{"compound": "rhombohedral Cs3Y3PuSe8", "space_group": "R-3m", "method": "r2SCAN+rVV10", "energy of formation [eV per atom]": -1.94}